| compound | space group | functional | atomic volume [A^3/atom] |
|---|---|---|---|
| Sc₃RuPt₂ | P4/mmm, no. 123 | r2SCAN+SOC | 17.1 |